Calculated properties

In2VO5 (space group Pna21), at a temperature of 600 K by r2SCAN+U → lattice thermal conductivity (κ_l) along [100] 2.9 W/(m·K), lattice thermal conductivity κ_l in the b direction 2.4 W/(m·K), lattice thermal conductivity along the c axis 3.3 W/(m·K)
Fe13Ge3 (space group Pm-3m), at a temperature of 600 K by DFT-r2SCAN (remark: metallic, and in good metals electrons carry most of the heat; by PBEsol, their part is 24 W/(m K) at 300 K; the lattice part leaves out scattering by electrons, so may be too high) → lattice thermal conductivity κ_L 3.8 W/(m·K), monoisotopic lattice thermal conductivity 3.8 W/(m·K), phonon thermal conductivity κ_ph in grains of size 100 nm 3.6 W/(m·K), thermal diffusivity α (lattice only) 1.1 mm²/s, isochoric volumetric heat capacity 3.37 MJ/(m³ K), C_v-weighted anharmonic phonon linewidth as % of frequency 3.6
Ba3MnNb2O9 (barium manganese niobate) (space group P-3m1), at a temperature of 300 K by r2SCAN+U → lattice thermal conductivity κ_L 3.6 W/(m·K), monoisotopic lattice thermal conductivity 3.7 W/(m·K), phonon thermal conductivity κ_ph in grains of size 100 nm 2.9 W/(m·K), thermal diffusivity α (lattice only) 1.5 mm²/s, isochoric volumetric heat capacity 2.43 MJ/(m³ K), C_v-weighted anharmonic phonon linewidth as % of frequency 2.9
NaGaGe2O6 pyroxene, at a temperature of 600 K by DFT-r2SCAN → lattice thermal conductivity κ_L 2.1 W/(m·K), monoisotopic lattice thermal conductivity 2.1 W/(m·K), phonon thermal conductivity κ_ph in grains of size 100 nm 1.9 W/(m·K), thermal diffusivity α (lattice only) 0.64 mm²/s, isochoric volumetric heat capacity 3.31 MJ/(m³ K), C_v-weighted anharmonic phonon linewidth as % of frequency 6.6
CaSeO3 (calcium selenite) (space group Pnma), at a temperature of 600 K by DFT-r2SCAN → lattice thermal conductivity κ_L 2.6 W/(m·K), monoisotopic lattice thermal conductivity 2.6 W/(m·K), phonon thermal conductivity κ_ph in grains of size 100 nm 2.3 W/(m·K), thermal diffusivity α (lattice only) 0.97 mm²/s, isochoric volumetric heat capacity 2.67 MJ/(m³ K), C_v-weighted anharmonic phonon linewidth as % of frequency 4.8
In2AlSb3 (space group I-4m2), at a temperature of 600 K by r2SCAN+rVV10 → lattice thermal conductivity (κ_l) along [100] 5.6 W/(m·K), lattice thermal conductivity κ_l in the b direction 5.6 W/(m·K), lattice thermal conductivity along the c axis 3.4 W/(m·K)
YCrIrO6 (space group P-31c), at a temperature of 600 K by r2SCAN+U → lattice thermal conductivity κ_L 3.8 W/(m·K), monoisotopic lattice thermal conductivity 3.8 W/(m·K), phonon thermal conductivity κ_ph in grains of size 100 nm 3.0 W/(m·K), thermal diffusivity α (lattice only) 1.2 mm²/s, isochoric volumetric heat capacity 3.18 MJ/(m³ K), C_v-weighted anharmonic phonon linewidth as % of frequency 2.6
TiMnRhSi (space group F-43m), at a temperature of 300 K by DFT-r2SCAN → lattice thermal conductivity κ_L 26 W/(m·K), monoisotopic lattice thermal conductivity 27 W/(m·K), phonon thermal conductivity κ_ph in grains of size 100 nm 17 W/(m·K), thermal diffusivity α (lattice only) 8.9 mm²/s, isochoric volumetric heat capacity 2.89 MJ/(m³ K), C_v-weighted anharmonic phonon linewidth as % of frequency 0.30
Ba2Cu(PO4)2 (space group C2/m), at a temperature of 300 K by DFT-r2SCAN → lattice thermal conductivity (κ_l) along [100] 3.1 W/(m·K), lattice thermal conductivity κ_l in the b direction 3.4 W/(m·K), lattice thermal conductivity along the c axis 2.5 W/(m·K)
SrInAsO (space group P63mc), at 300 K by DFT-r2SCAN → lattice thermal conductivity (κ_l) along [100] 5.8 W/(m·K), lattice thermal conductivity κ_l in the b direction 5.8 W/(m·K), lattice thermal conductivity along the c axis 3.6 W/(m·K)
Sr5As4 (space group Cmce), at 600 K by r2SCAN+rVV10 → lattice thermal conductivity κ_L 0.94 W/(m·K), monoisotopic lattice thermal conductivity 0.94 W/(m·K), phonon thermal conductivity κ_ph in grains of size 100 nm 0.84 W/(m·K), thermal diffusivity α (lattice only) 0.68 mm²/s, isochoric volumetric heat capacity 1.39 MJ/(m³ K), C_v-weighted anharmonic phonon linewidth as % of frequency 4.9
La3CuSiS7 (space group P63), at a temperature of 300 K by DFT-r2SCAN → lattice thermal conductivity κ_L 2.6 W/(m·K), monoisotopic lattice thermal conductivity 2.7 W/(m·K), phonon thermal conductivity κ_ph in grains of size 100 nm 1.7 W/(m·K), thermal diffusivity α (lattice only) 1.6 mm²/s, isochoric volumetric heat capacity 1.65 MJ/(m³ K), C_v-weighted anharmonic phonon linewidth as % of frequency 1.5